Simulation summary

We ran r2SCAN, against HSE06's band edges on interstitial Mn in zircon-type ScPO4 [I41/amd] and found that its defect's donor level, below the conduction-band bottom is 1.34 eV, its defect's acceptor level, above the valence-band top is 5.36 eV and its defect's deepest level, from the nearer band edge is 2.45 eV.
When an interstitial hydrogen atom (H_i) in Ga27AsN26 [F-43m] is calculated with r2SCAN, against HSE06's band edges, the defect's donor level, below the conduction-band bottom is 0.35 eV, the defect's acceptor level, above the valence-band top is 1.83 eV, the defect's deepest level, from the nearer band edge is 0.35 eV and the formation energy of interstitial H⁺ at the valence-band top is 0.61 eV.
When an interstitial hydrogen atom (H_i) in BeCu2SiTe4 [I-42m] is calculated with r2SCAN, against HSE06's band edges, the defect's donor level, below the conduction-band bottom is 0.63 eV, the defect's deepest level, from the nearer band edge is 0.18 eV, the defect's acceptor level, above the valence-band top is 0.18 eV and the formation energy of interstitial H⁺ at the valence-band top is 1.64 eV.
We ran r2SCAN, against HSE06's band edges on an antimony atom occupying a tellurium lattice site (Sb_Te) in SiTe2 (silicon ditelluride) [I-42d] and found that its defect's donor level, below the conduction-band bottom is 1.62 eV, its defect's acceptor level, above the valence-band top is 1.66 eV, its defect's deepest level, from the nearer band edge is 0.64 eV, its peak energy of the acceptor's emission is 1.43 eV and its defect's classical barrier to capture is 2.14 eV.
We ran r2SCAN+rVV10, against HSE06's band edges on a carbon atom occupying a nitrogen lattice site (C_N) in Ga2MgSiN4 [Pmn21] and found that its defect's donor level, below the conduction-band bottom is 3.83 eV, its defect's acceptor level, above the valence-band top is 1.98 eV, its defect's deepest level, from the nearer band edge is 1.98 eV, its peak energy of the acceptor's emission is 1.89 eV and its defect's classical barrier to capture is 1.41 eV.
When an interstitial tin atom (Sn_i) in Pb4Zr3TiO12 (PZT 75/25) [I4mm] is calculated with r2SCAN, against HSE06's band edges, the defect's donor level, below the conduction-band bottom is 0.16 eV and the defect's deepest level, from the nearer band edge is 0.94 eV.
We ran r2SCAN, against HSE06's band edges on a titanium atom occupying a germanium lattice site (Ti_Ge) in BaGe4O9 (barium tetragermanate) [P321] and found that its defect's donor level, below the conduction-band bottom is 4.19 eV, its defect's acceptor level, above the valence-band top is 5.05 eV and its defect's deepest level, from the nearer band edge is 1.01 eV.
We ran a hydrogen-like model (on r2SCAN's band mass) on an interstitial zinc atom (Zn_i) in SnHgCu2Se3S [Cm] (remark: a hydrogen-like estimate) and found that its defect's donor level, below the conduction-band bottom is 0.01 eV and its defect's deepest level, from the nearer band edge is 0.02 eV.
When V on Sn's site in Sn3GeO8 [Immm] is calculated with r2SCAN, against HSE06's band edges, the defect's donor level, below the conduction-band bottom is 1.52 eV and the defect's deepest level, from the nearer band edge is 1.36 eV.
We ran r2SCAN, against HSE06's band edges on an arsenic atom occupying a sulfur lattice site (As_S) in GaZn2RbS4 [C2/c] and found that its defect's donor level, below the conduction-band bottom is 2.84 eV, its defect's acceptor level, above the valence-band top is 1.76 eV, its defect's deepest level, from the nearer band edge is 1.75 eV, its peak of the defect's emission is 1.34 eV and its defect's classical barrier to capture is 1.06 eV.
We ran r2SCAN, against HSE06's band edges on interstitial Ge in Ca2Ge7O16 [P-4b2] and found that its defect's donor level, below the conduction-band bottom is 1.38 eV and its defect's deepest level, from the nearer band edge is 1.89 eV.
When interstitial H in Ca2Cd2As2Te [R-3m] is calculated with r2SCAN, against HSE06's band edges, the defect's donor level, below the conduction-band bottom is 0.45 eV, the defect's acceptor level, above the valence-band top is 0.95 eV, the defect's deepest level, from the nearer band edge is 0.45 eV and the formation energy of interstitial H⁺ at the valence-band top is 1.02 eV.
We ran r2SCAN+rVV10, against HSE06's band edges on an interstitial hydrogen atom (H_i) in half-Heusler IrTiSb [F-43m] and found that its defect's donor level, below the conduction-band bottom is 0.41 eV, its defect's acceptor level, above the valence-band top is 1.29 eV, its defect's deepest level, from the nearer band edge is 0.41 eV and its formation energy of interstitial H⁺ at the valence-band top is 0.84 eV.
We ran a hydrogen-like model (on r2SCAN's band mass) on an interstitial aluminum atom (Al_i) in Sn3GeO5 [P21] (remark: a hydrogen-like estimate) and found that its defect's donor level, below the conduction-band bottom is 0.02 eV.
We ran r2SCAN, against HSE06's band edges on a mercury atom occupying a gallium lattice site (Hg_Ga) in ZnInGaO4 (IGZO) [R3m] and found that its defect's donor level, below the conduction-band bottom is 2.13 eV, its defect's acceptor level, above the valence-band top is 1.70 eV, its defect's deepest level, from the nearer band edge is 1.31 eV, its peak of the defect's emission is 1.08 eV and its defect's classical barrier to capture is 0.46 eV.
When an interstitial sodium atom (Na_i) in 3R-copper(I) aluminate is calculated with a hydrogen-like model (on r2SCAN's band mass) (remark: a hydrogen-like estimate), the defect's donor level, below the conduction-band bottom is 0.12 eV and the defect's deepest level, from the nearer band edge is 0.12 eV.
We ran a hydrogen-like model (on r2SCAN+rVV10's band mass) on an interstitial magnesium atom (Mg_i) in Bi2GeS4 [R-3m] (remark: a hydrogen-like estimate) and found that its defect's donor level, below the conduction-band bottom is 0.00 eV and its defect's deepest level, from the nearer band edge is 0.00 eV.
When an interstitial hydrogen atom (H_i) in chalcopyrite In0.5Ga0.5Sb is calculated with r2SCAN, against HSE06's band edges, the defect's donor level, below the conduction-band bottom is 0.00 eV, the defect's acceptor level, above the valence-band top is 0.46 eV, the defect's deepest level, from the nearer band edge is 0.00 eV and the formation energy of interstitial H⁺ at the valence-band top is 1.53 eV.
When an interstitial germanium atom (Ge_i) in SnCdCu2Se2S2 [C2] is calculated with r2SCAN, against HSE06's band edges, the defect's donor level, below the conduction-band bottom is 0.26 eV and the defect's deepest level, from the nearer band edge is 0.26 eV.
We ran r2SCAN, against HSE06's band edges on interstitial H in CuZn2GaTe4 [I-42m] and found that its defect's donor level, below the conduction-band bottom is 0.89 eV, its defect's acceptor level, above the valence-band top is 0.80 eV, its defect's deepest level, from the nearer band edge is 0.80 eV and its formation energy of interstitial H⁺ at the valence-band top is 1.25 eV.
When a zinc atom occupying an indium lattice site (Zn_In) in InMg2AgTe4 [I-42m] is calculated with r2SCAN+rVV10, against HSE06's band edges, the defect's donor level, below the conduction-band bottom is 1.92 eV.